formula & space group & system & functional & remark & result \\
\hline
AlGaCu$_2$Se$_2$S$_2$ & C2 & conduction electrons & r2SCAN with spin–orbit coupling & - & Seebeck coefficient at 300 K (doping 1e+18 per cm³) -276 μV/K; Seebeck coefficient at 300 K (doping 1e+19 per cm³) -110 μV/K; Seebeck coefficient at 300 K (doping 1e+20 per cm³) -32 μV/K \\
Fe$_2$NaCsI$_8$ & P$\bar{3}$ & - & r2SCAN+U+rVV10 & - & formation energy -0.73 eV/atom \\
4M-YSeF & - & (012) surface, outermost layer F, subsurface Se, from the bulk band edges & DFT-r2SCAN & - & surface ionization energy 5.96 eV \\
Sc6GaAs2 & P-62m & - & DFT-r2SCAN & - & electrons per atom (filled shells, Sc 3d) 1.9; band centre from the Fermi level (filled shells, Sc 3d) -1.82 eV; electrons per atom (filled shells, Ga 4s) 1.2; band centre from the Fermi level (filled shells, Ga 4s) -6.83 eV; electrons per atom (filled shells, Ga 4p) 2.9; band centre from the Fermi level (filled shells, Ga 4p) -2.05 eV \\
Al$_6$Ti$_{12}$CN$_5$ & P$\bar{3}$1m & - & r2SCAN+rVV10 & - & calculated band gap 0.00 eV \\
CdHg$_2$ & I4/mmm & (001) surface, outermost layer Hg, subsurface Cd & DFT-r2SCAN & - & tensile surface stress averaged over directions 1.1 N/m \\
Au$_4$LaCa$_2$Sr & R$\bar{3}$m & - & DFT-r2SCAN & - & daylight through a 10 nm film 64 %; width of hyperbolic range 0.00 eV; mean interband ε2 from 800 to 2500 nm 24 \\
EuNaFr$_2$Br$_6$ & Fm$\bar{3}$m & - & r2SCAN+rVV10 shifted to the HSE06 gap & - & refractive index at long wavelengths 1.85; electronic permittivity 3.44; refractive index at 589 nm 2.04; onset of direct absorption at 1 per μm 1.65 eV; calculated onset above band gap 0.06 eV; onset of direct absorption at 10 per μm 2.16 eV \\
Al$_4$NiYGe$_2$ & R$\bar{3}$m & - & DFT-r2SCAN & - & rms displacement at 298 K (Y, c) 0.081 Å; rms displacement at 298 K (Y, perpendicular to c) 0.079 Å; rms displacement at 298 K (Ni, c) 0.067 Å; rms displacement at 298 K (Ni, perpendicular to c) 0.066 Å; rms displacement at 298 K (Al, c) 0.083 Å; rms displacement at 298 K (Al, perpendicular to c) 0.080 Å \\
ZrCaGeO$_5$ & P$\bar{1}$ & - & DFT-HSE06 & - & calculated least direct gap 5.68 eV \\
Zn$_8$MgCa$_3$ & R3m & - & DFT-r2SCAN & - & states at the Fermi level 0.40 per eV per atom \\
Ga$_8$Pt$_2$Ni$_3$ & Cmmm & - & DFT-r2SCAN & - & electrons per atom (filled shells, Ga 4p) 2.1; band centre from the Fermi level (filled shells, Ga 4p) -4.30 eV \\
Ca2Ag6Ga3 & P-62m & - & DFT-r2SCAN & - & interband ε2 (0.5 eV) 95; interband ε2 (0.75 eV) 46; interband ε2 (1 eV) 27; interband ε2 (1.25 eV) 27; interband ε2 (1.5 eV) 28; interband ε2 (2 eV) 15 \\
C6H3Li2N3O7 & P21 & - & DFT-HSE06 & - & calculated band gap 4.27 eV \\
InScTe$_3$ & Cmc2$_1$ & In interstitial & r2SCAN+rVV10 with HSE06 band edges & further charges may be stable & emission width at 300 K (electron capture at charge +2) 0.20 eV \\
UK$_2$O$_4$ & I4/mmm & +1% biaxial strain in the (100) plane & DFT-r2SCAN & - & energy relative to the unstrained cell 1.647 meV/atom; mean in-plane stress, positive in tension 1.446 GPa \\
C10H8O3 & P-1 & - & r2SCAN+rVV10 & - & formation energy -0.25 eV/atom \\
SrAuZn2Ga & I4mm & neutral Zn vacancy, 25-atom cell, from the pure elements & DFT-PBEsol & - & formation energy 0.91 eV \\
IrLaSb & P$\bar{6}$2m & - & DFT-r2SCAN & - & interband ε2 (3 eV) 20; interband ε2 (5 eV) 14 \\
AlMn & P4/mmm & - & DFT-PBEsol & not the ground state & volume 12.4 Å³/atom \\
Ni$_5$MnS & P4/mmm & - & DFT-r2SCAN & - & resistivity times mean free path along worst axis 34.2 ×10⁻¹⁶ Ω m² \\
FeNiCu2 & P4mm & - & rMS-RPBEl & - & net magnetic moment 0.84 μB/atom \\
Zr$_6$GeAs$_3$P$_2$ & C2/m & - & DFT-r2SCAN & - & elastic constant (C11) 286 GPa; elastic constant (C12) 43.5 GPa; elastic constant (C13) 52.9 GPa; elastic constant (C22) 219 GPa; elastic constant (C23) 120 GPa; elastic constant (C33) 213 GPa \\
SnW2O8 & P2/c & - & DFT-r2SCAN & - & highest phonon frequency 977 cm-1; highest longitudinal phonon frequency at gamma 977 cm-1; mean phonon frequency 412 cm-1; Debye temperature of the mean phonon frequency 790 K; widest phonon gap 83 cm-1; zero point energy 76.6 meV/atom \\